Computed values

compound	symmetry	case	method	remark	result
film of cubic V3Sn (100) on trirutile Bi2MgO6 (100)	-	-	r2SCAN+rVV10	this method failed a lab check: work of separation	work of separation W_sep 6.39 J/m^2
distorted-rutile niobium(IV) oxide	I4_1/a	Nb–O antisite pair, charge: 0	r2SCAN meta-GGA	ends as another defect, in which an exchanged atom lies far from the site that it was given	antisite pair formation energy (nearby sites) 6.19 eV
AuIn5Te8	C2	300 K	r2SCAN+rVV10	-	intragranular κ_lat along the a axis (grain size 100 nm) 0.67 W/(m·K); lattice thermal conductivity along the b axis within a single 100 nm grain 0.55 W/(m·K); lattice thermal conductivity κ_L of an individual 100 nm crystallite along the c axis 0.67 W/(m·K)
C34H28CaN2O8P2	C2	-	r2SCAN+rVV10	-	stiffness coefficient c46 4.0 GPa
La2AlP3	C2/c	-	HSE06 hybrid DFT	-	theoretical smallest direct gap 1.31 eV; bandgap calculated with spin–orbit coupling (SOC) 1.06 eV
La5Ge2Bi	I4/mcm	-	r2SCAN meta-GGA	-	plasma energy ħω_p 1.49 eV; Fermi-surface rms average of v_F 1.87 ×10⁵ m/s; ρ_0 × λ 45.8 ×10⁻¹⁶ Ω m²; minimum plasma energy ħω_p 1.28 eV; maximum Drude plasma frequency 1.59 eV; ρλ along the most favorable axis 41.6 ×10⁻¹⁶ Ω m²
ZnNiGe2O6	C2/c	-	r2SCAN+U	-	K_0 125 GPa
Gd3YO6	R-3	-	HSE06 hybrid DFT	-	ε_inf 3.68; real part of the refractive index 1.92; birefringence Δn 0.015; sub-gap reflectivity R 0.099; electronic contribution to the polarizability 17.6 Å³ per formula unit
Sr2AgO2I	R-3m	-	SevenNet-l3i5+D3(BJ) (machine-learned potential)	without LO-TO splitting	highest phonon wavenumber at q = 0 (without LO–TO splitting) 514 cm^-1
SnTaS2	P63/mmc	(10-11) surface, ending in half a plane of S over S and Ta	r2SCAN meta-GGA	-	E_vac − E_F 4.5 eV
ScFePt2	P4/mmm	-	r2SCAN meta-GGA	-	optical reflectivity R at 450 nm 54 %; optical reflectivity R at 550 nm 54 %; optical reflectivity R at 633 nm 51 %; optical reflectivity R at 650 nm 51 %
CaZrO3 (calcium zirconium trioxide)	Cmcm	negative charge carriers (e⁻)	HSE06 with spin–orbit coupling	-	max. power factor/τ (Seebeck magnitude ≥ 100 μV/K, T = 600 K) 14 ×10¹⁰ W/(m K² s); max. power factor/τ (Seebeck magnitude ≥ 100 μV/K, T = 900 K) 34 ×10¹⁰ W/(m K² s)
Ruddlesden–Popper SRO327	I4/mmm	+1.8% [110]/[001] shear strain	CHGNet 0.3.0 (machine-learned potential)	-	strain energy per atom 0.419 meV/atom; σ_shear 0.580 GPa
Bi4(P2Se6)3	P-1	-	r2SCAN+rVV10	-	electron effective mass m_n* (density of states) 1.5 mₑ; effective density of states for electrons at T = 300 K 4.8e+19 cm⁻³; energy distance from the lowest conduction band to the next 0.02 eV; hole effective mass m_p* 5.0 mₑ; m*_DOS,h 4.8 mₑ; effective density of states in the valence band at 300 K 2.7e+20 cm⁻³
W2.5Ta2.5Si3	I4/mcm	randomly mixed alloy	r2SCAN meta-GGA	-	V/N 15 Å^3/atom
Ge5Si	P31m	-	OFR2	-	theoretical electronic gap between occupied and empty levels 0.119 eV
Ti3Cu2Au2	I4/mmm	-	r2SCAN meta-GGA	-	N(E_F) including spin-orbit coupling 0.36 per eV per atom
Ca5S4Se	I4/mmm	-	SCAN	doubtful: it includes the strain energy of another functional's geometry	E_form -2.4 eV atom⁻¹
CsCdHfF7	Cmcm	-	r2SCAN meta-GGA	-	minimum Hf–F interatomic distance 2.02 Å; minimum Cd–F interatomic distance 2.22 Å; minimum Cs–F interatomic distance 3.03 Å
AgCuMgF6	P-31c	-	r2SCAN meta-GGA	-	V/N 13 Å^3/atom
BaScAl	I4/mmm	-	DFT (PBEsol)	-	lowest optical phonon frequency at Γ (imaginary shown as negative) 72.61 cm^-1
NaGaSb4	Pnma	temperature: 300	Boltzmann equation in PET-MAD, on a structure that the potential relaxed and DFT didn't	-	MLIP-BTE fraction of phonon thermal conductivity arising from intermode tunneling at 300 K 11.44 %; 4-phonon scattering normalised by total scattering for heat-transporting modes at 300 K (phonon Boltzmann equation, MLFF) 14.7 %; phonon mean free path at 50% cumulative lattice thermal conductivity at 300 K (BTE, machine-learning potential) 9.2 nm; lattice contribution to the a-axis thermal conductivity at 300 K (MLFF + BTE) 0.48 W/(m·K); lattice thermal conductivity along the b axis at 300 K from the Boltzmann transport equation with a machine-learning potential 1.65 W/(m·K); c-axis κ_lat at 300 K from Boltzmann transport with a machine-learned force field 0.48 W/(m·K)
Ca7Ti8SnO24	I-4m2	(100) surface	r2SCAN meta-GGA	-	surface energy 1.1 J/m^2
Mn2Ti3W(PO4)6	R3	-	r2SCAN+U	-	net spin moment 0.1 μ_B/atom
La2Co2Ga	Immm	-	r2SCAN meta-GGA	-	electric field gradient (EFG) V_zz at lanthanum nuclei -6.25 ×10²¹ V/m²; La quadrupolar asymmetry parameter η_Q 0.23; absolute value of eQV_zz/h at the lanthanum nucleus 31.1 MHz; highest zero-field quadrupole resonance frequency of the La nuclei 6.64 MHz; electric field gradient (EFG) V_zz at cobalt nuclei 4.30 ×10²¹ V/m²; Co quadrupolar asymmetry parameter η_Q 0.68
Mg3ZnV8O16	C2	-	r2SCAN+U	-	electric field gradient (EFG) V_zz at zinc nuclei -0.20 ×10²¹ V/m²; Zn quadrupolar asymmetry parameter η_Q 0.99; absolute value of eQV_zz/h at the zinc nucleus 0.595 MHz; highest zero-field quadrupole resonance frequency of the Zn nuclei 0.158 MHz
Ag4TiTe4	I-42m	biaxially strained by -3% in the (110) plane	HISS+SOC	-	theoretical smallest direct gap 1.968 eV; strain energy per atom 11.42 meV/atom; mean biaxial stress (tension positive) -2.145 GPa
ErAuSn	P6_3mc	Sn-119 Mossbauer data	r2SCAN meta-GGA	-	Sn isomer shift relative to CaSnO3 or SnO2 1.66 mm/s; ΔE_Q(Sn) -0.71 mm/s; electric field gradient (EFG) V_zz at tin nuclei 8.54 ×10²¹ V/m²; Sn quadrupolar asymmetry parameter η_Q 0.00
příbramite (copper antimony diselenide)	Pnma	-	r2SCAN with spin–orbit coupling	The undoped crystal's own electrons and holes change the coefficient by 10 μV/K or more up to 10¹⁸ per cm³ at 600 K and up to 10²⁰ at 900 K, and the second set's often at heavier doping and lower temperature too. Those values, of which some even have their sign reversed, hang on the gap, and on giving electrons and holes the same relaxation time. r2SCAN usually makes a gap too narrow	intrinsic electron or hole concentration at 600 K 3.3e+17 cm⁻³; intrinsic electron or hole concentration at 900 K 6e+18 cm⁻³
MgAg2SnS4	P-42m	-	DFT (PBEsol)	-	lowest optical phonon frequency at Γ (imaginary shown as negative) 18.40 cm^-1
K2CuNbS4	Fddd	-	r2SCAN+rVV10	-	electric field gradient (EFG) V_zz at sulfur nuclei 3.99 ×10²¹ V/m²; S quadrupolar asymmetry parameter η_Q 0.39; absolute value of eQV_zz/h at the sulfur nucleus 6.70 MHz; highest zero-field quadrupole resonance frequency of the S nuclei 3.43 MHz
SrGeV2O8	C2/m	-	r2SCAN meta-GGA	-	E_form -2.6 eV atom⁻¹